Computed values

Task: estimate the PET-OMat-S (machine-learned potential) result for Na3BS3 (space group C2/c).
Answer: conventional cell volume 594.2 Å³ and number of atoms in the cell 28

Q: What does rev-vdW-DF2 give for InBi3S6 (space group P21/m)?
A: The conventional cell volume is 490.6 Å³ and the number of atoms in the cell is 20.

Task: estimate the r2SCAN meta-GGA result for triclinic gadolinium pyrosilicate.
Answer: conventional cell volume 542.5 Å³, number of atoms in the cell 44 and volume per atom 12.33 Å³

Q: What does r²SCAN+rVV10 give for LiGaI3 (space group P63/mcm)?
A: The conventional cell volume is 700.4 Å³ and the number of atoms in the cell is 20.

Task: estimate the PBE+U result for silver orthovanadate (space group C2/c).
Answer: conventional cell volume 492.8 Å³ and number of formula units Z 4

Q: What does rSCAN give for AlGa2P3 (space group I-4m2)?
A: The conventional cell volume (Z = 2) is 243.6 Å³.

Task: estimate the optB86b-vdW result for HgCa3O (space group Pm-3m).
Answer: conventional cell volume 110.3 Å³, number of atoms in the cell 5 and volume per atom 22.07 Å³

Q: What does r2SCAN meta-GGA give for NiCoSi (space group Pnma)?
A: The conventional cell volume is 127.7 Å³, the number of formula units Z is 4 and the volume per atom is 10.64 Å³.

Task: estimate the r2SCAN meta-GGA result for Cd2SbTaAs4 (space group Pmm2).
Answer: conventional cell volume 226.6 Å³ and number of atoms in the cell 8

Q: What does DFT-LDA give for cesium lead iodide (space group Pnma)?
A: The conventional cell volume is 823.8 Å³, the number of formula units Z is 4 and the volume per atom is 41.19 Å³.

Q: What does GGA-PBEsol give for Ca2PCl (space group R-3m)?
A: The conventional cell volume (hexagonal axes) is 295.7 Å³ and the number of formula units Z is 3.

Task: estimate the DFT-LDA result for Nb2Ta3C5 (space group C2/m).
Answer: conventional cell volume 216.9 Å³ and number of atoms in the cell 20

Task: estimate the PET-OMAD-S (machine-learned potential) result for Hg5STe4 (space group Imm2).
Answer: conventional cell volume 650.7 Å³ and number of atoms in the cell 20

Task: estimate the GGA-PBEsol result for face-centered cubic palladium.
Answer: conventional cell volume (4 atoms) 58.36 Å³ and volume per atom 14.59 Å³

Task: estimate the GGA-PBEsol result for InZnAgTe3 (space group Cm).
Answer: conventional cell volume (Z = 2) 372.4 Å³

Q: What does HSE06 hybrid DFT give for Pb3STe2 (space group P-3m1)?
A: The conventional cell volume is 190.2 Å³, the number of formula units Z is 1 and the volume per atom is 31.69 Å³.

Task: estimate the r²SCAN+rVV10 result for WRuCoTe6 (space group P21).
Answer: conventional cell volume (Z = 8) 1734 Å³

Q: What does r2SCAN meta-GGA give for AcB6 (space group P6/mmm)?
A: The conventional cell volume (21 atoms) is 280.3 Å³ and the volume per atom is 13.35 Å³.

Q: What does SOGGA give for AlAu2Ag (space group P63/mmc)?
A: The conventional cell volume is 137.9 Å³, the number of formula units Z is 2 and the volume per atom is 17.23 Å³.

Q: What does GGA-PBE give for gold(I) chloride (space group I41/amd)?
A: The conventional cell volume (Z = 8) is 446.6 Å³.

Q: What does GGA-PBE give for Pb3SeTe2 (space group P-3m1)?
A: The conventional cell volume (Z = 1) is 201.1 Å³.

Q: What does r²SCAN+U give for SnRhGaFe2Mn7Mg11Ge7O40 (space group R3m)?
A: The conventional cell volume (hexagonal axes, Z = 3) is 2234 Å³.

Task: estimate the r2SCAN meta-GGA result for Au2In2BiSb (space group R3m).
Answer: conventional cell volume (hexagonal axes, Z = 3) 465.0 Å³

Q: What does GGA-PBEsol give for BiOsBa2O6 (space group R-3) (remark: not the ground state)?
A: The conventional cell volume (hexagonal axes) is 454.0 Å³ and the number of atoms in the cell is 30.

Q: What does GGA-PBEsol give for Ni2Co3 (space group R-3m)?
A: The conventional cell volume (hexagonal axes, Z = 3) is 155.9 Å³.

Q: What does GGA-PBEsol give for SiGe (space group P3m1)?
A: The conventional cell volume (10 atoms) is 214.3 Å³ and the volume per atom is 21.43 Å³.

Q: What does GGA-PBE give for FeNiGe (space group P63/mmc)?
A: The conventional cell volume (Z = 2) is 73.61 Å³.

Task: estimate the MS0 result for TaNbNi2 (space group P4/mmm).
Answer: conventional cell volume 55.09 Å³ and number of formula units Z 1

Task: estimate the PET-OMAD-S (machine-learned potential) result for scandium monosulfide (space group P-6m2).
Answer: conventional cell volume (Z = 1) 34.78 Å³

Q: What does HSE06 hybrid DFT give for orthorhombic tridymite (silica) (space group C2221)?
A: The conventional cell volume is 373.8 Å³ and the number of atoms in the cell is 24.

Task: estimate the GGA-PBE result for GaScN2 (space group P3m1).
Answer: conventional cell volume 52.90 Å³ and number of formula units Z 1

Q: What does GGA-PBEsol give for GaAgPd2 (space group P4/mmm)?
A: The conventional cell volume (4 atoms) is 59.39 Å³.